Calculated properties

monoclinic silver tin fluoride (Ag2SnF6) (P2_1/c) was studied in r2SCAN, where its energy above hull equals 23 meV/atom, its cohesive energy equals 3.63 eV/atom, its density equals 5.00 g/cm³ and its formation energy with spin-orbit coupling equals -2.039 eV/atom. Within r2SCAN, monoclinic ordered ZnSiAs0.5P1.5 (100) (C2) (outermost layer half a plane of AsP, subsurface ZnSi) is found to have a mean surface energy of 1.16 J/m², an empty surface states below conduction bottom of 0.61 eV and a mean tensile surface stress averaged over directions of 1.5 N/m. monoclinic lead magnesium bromide (PbMgBr4) (P2/m) was studied in r2SCAN+rVV10, where its electron effective mass equals 0.73 m_e. trigonal bismuth zinc oxide (Bi2ZnO6) (P-31m) (at T = 300 K) was studied in r2SCAN, where its lattice thermal conductivity equals 3.6 W/(m K), its isotopically pure lattice thermal conductivity equals 3.6 W/(m K), its lattice thermal conductivity in 100 nm grains equals 2.7 W/(m K), its lattice thermal diffusivity equals 1.4 mm²/s, its isochoric heat capacity equals 2.60 MJ/(m³ K) and its heat capacity weighted anharmonic linewidth percent of frequency equals 3.4. Within r2SCAN, orthorhombic lanthanum ytterbium sulfide (LaYbS3) (Pnma) is found to have an energy above hull of 67 meV/atom, a cohesive energy of 5.24 eV/atom, a density of 5.51 g/cm³ and a formation energy with spin-orbit coupling of -2.300 eV/atom. When LaYbS3 (β, NdYbS3 type) is measured, the density is 5.79 g/cm³ (single crystal, X-ray). Within r2SCAN, monoclinic manganese tetraphosphide (MnP4) (Cc) is found to have an electron mass (at 34° from the normal to the ab plane) of 1.8 m_e, an electron mass (at 34° from a) of 3.0 m_e and an electron mass (along b) of 5.0 m_e. LiSr3CeMgCd4As7 (R3m) was studied in PBEsol, where its density equals 5.58 g/cm³ and its energy above competing phases equals 12 meV/atom. In on Ga's site next to interstitial O in β-Ga2O3 (C2/m) was studied in r2SCAN (remark: the host may rearrange around In_Ga–O_i(+2)), where its transition level above valence band (+2/+1) equals -0.33 eV. Within PBEsol, the (20-1) surface of Y3Ni3Ga8 (Cm) (no spin) is found to have a surface energy of 1.36 J/m2. Within LDA, HfSnS4 (P-3m1) (+1.5% biaxial strain in the (0001) plane) is found to have a volume of 21.7 Å³/atom. Within r2SCAN with HSE06 band edges, a Zr_i center in orthorhombic ZWP (Zr2WO4(PO4)2) (Pbcn) (Δμ at the growth limit of lowest defect ΔH_f) (remark: further charges may be stable) is found to have a formation energy with Fermi level at valence band top (charge +4) of -8.14 eV and a formation energy with Fermi level at valence band top (charge +3) of -4.91 eV. Within r2SCAN, Sc6SnAs2S3 (C2/m) is found to have a mean interband ε2 from 800 to 2500 nm of 11. tetragonal Sr-Rh-Au-In compound Sr2RhAu3In4 (P-4m2) was studied in r2SCAN, where its reflectance (450 nm) equals 56 %, its reflectance (550 nm) equals 62 %, its reflectance (633 nm) equals 67 % and its reflectance (650 nm) equals 68 %. Within r2SCAN, hexagonal Sc-Mn-Ir compound Sc2MnIr3 (P6_3/mmc) is found to have a field gradient Vzz (Sc) of 0.26 ×10²¹ V/m², a field gradient's asymmetry (Sc) of 0.02, a quadrupole coupling size (Sc) of 1.36 MHz, a highest NQR line (Sc) of 0.291 MHz, a field gradient Vzz (Mn) of -5.13 ×10²¹ V/m² and a field gradient's asymmetry (Mn) of 0.03. cubic ordered Hf0.5Zr0.5Cr2 (F-43m) was studied in HSE06, where its volume equals 14.6 Å³/atom. Ta2Se3(10-1) [P2_1/m] on GaN(10-10) [P6_3mc] was studied in r2SCAN+rVV10, where its shortest distance across equals 2.55 Å and its interface dipole equals -0.396 eV. a BiLu0.25Sc0.75O3/PbSnO3 heterostructure, coherently strained to (001)-oriented BiLu0.25Sc0.75O3 was studied in a dielectric-dependent hybrid + spin-orbit coupling (remark: this method failed a lab check: barrier for electrons), where its electron barrier from the first layer into the second equals -0.590 eV. Within MS-B86bl, monoclinic ordered Hg0.5Zn0.5Se0.75S0.25 (C2) (remark: doubtful: it includes the strain energy of another functional's geometry) is found to have a formation energy of -0.39 eV/atom. Within MACE-MPA-0 (machine-learned potential), orthorhombic GeTe4Ti (P2_12_12) (remark: doubtful: the cell and its end members may not have kept one structure) is found to have an energy of mixing from GeTe2 and TiTe2 in the Pbcn structure of 3.383 meV/atom. Within r2SCAN, TaSi glass (atomic ratio Ta:Si = 77:23) (remark: a learned potential made the glass) is found to have a harmonic heat capacity (500 K) of 0.166 J/(g K) and a harmonic heat capacity (600 K) of 0.168 J/(g K). TiMnCoGe (F-43m) was studied in B3PW91, where its volume equals 12.0 Å³/atom. Within r2SCAN+rVV10, PbTe(111) [Fm-3m] on KSmS2(0001) [R-3m] is found to have a work of separation of 0.708 J/m², a shortest distance across of 2.79 Å and an interface dipole of 3.30 eV. Within r2SCAN, orthorhombic Y-Ru-Ir-Zn compound Y2RuIrZn (Imm2) is found to have an electrons per atom (filled shells, Y 4d) of 2.1, a band centre from the Fermi level (filled shells, Y 4d) of -2.39 eV, an electrons per atom (filled shells, Ru 4d) of 7.6, a band centre from the Fermi level (filled shells, Ru 4d) of -1.86 eV, an electrons per atom (filled shells, Ir 5d) of 8.2 and a band centre from the Fermi level (filled shells, Ir 5d) of -2.62 eV. I4/mmm Pt2Si(112) on Fm-3m Pt(100) was studied in r2SCAN+rVV10, where its work of separation equals 3.87 J/m², its shortest distance across equals 2.34 Å and its contact potential equals -0.495 eV. orthorhombic Co-Pd-Au compound CoPd4Au (Pmmm) was studied in r2SCAN, where its states at Fermi level with spin-orbit coupling equals 0.70 per eV per atom. A Si_Al center in Al2HfO5 glass (average over sites) was studied in HSE06 (remark: this method failed its lab check; a learned potential made the glass; the carrier often lies away from the defect), where its transition level above valence band (+1/0) equals 4.92 eV and its transition level below conduction band (+1/0) equals 0.82 eV. Within r2SCAN+rVV10, orthorhombic tin bismuth selenide (SnBi8Se) (Imm2) is found to have a shear modulus of 17 GPa and a Young's modulus of 43 GPa. Electrons in defect chalcopyrite ZnGa2Te4 (I-4) was studied in r2SCAN + spin-orbit coupling, where its Seebeck coefficient at 300 K (doping 1e+18 per cm³) equals -424 μV/K, its Seebeck coefficient at 300 K (doping 1e+19 per cm³) equals -243 μV/K, its Seebeck coefficient at 300 K (doping 1e+20 per cm³) equals -115 μV/K and its Seebeck coefficient at 300 K (doping 1e+21 per cm³) equals -43 μV/K. MnGaMoO6 (P42nm) was studied in r2SCAN+U, where its electrons per atom (filled shells, Mo 4d) equals 3.4, its band centre from the valence band top (filled shells, Mo 4d) equals -4.49 eV, its electrons per atom (filled shells, O 2p) equals 4.9 and its band centre from the valence band top (filled shells, O 2p) equals -3.71 eV. Within r2SCAN, L12 Pd3Ti (100) (Pm-3m) (outermost layer half a plane of Pd, subsurface TiPd) is found to have an outer atoms move out from slab middle (Pd) of -0.26 Å. Within r2SCAN, tetragonal erbium titanium silicide (ErTiSi) (P4/nmm) is found to have a volume of 20.1 Å³/atom. Within r2SCAN+DMFT at 600 K with a fixed double counting, tetragonal Mn-Al compound MnAl3 (I4/mmm) (double counting: fixed, kelvin: 600) is found to have a magnetic ions' share of the states at the poorer edge of the gap by DMFT, taken as 0 if there is no gap or a wide band sets it of 0.00 %.